* GeSe2 (I-42d, tetragonal), ε_biax = +2.4% in the (001) plane: GW (G₀W₀@HSE06) computed band gap 3.4 eV [experiment: unstrained GeSe2 (amorphous): optical gap = 2.18 eV (298 K, Tauc gap)]
* MgTiZn (P4/nmm, tetragonal): MACE-MPA-0 (machine-learned potential) (remark: doubtful: it relaxed to a cell whose proportions differ from the given one's by over 8%) minimum optical phonon frequency ω_min at the Γ point (imaginary modes negative) 94.09 1/cm
* YMg30CoO32 (P4/mmm, tetragonal): r2SCAN+U μ_Co 1.85 Bohr magnetons
* Ce2Pt2In (P4/mbm, tetragonal): r2SCAN meta-GGA magnitude of the Ce spin magnetic moment with spin-orbit coupling 0.74 Bohr magnetons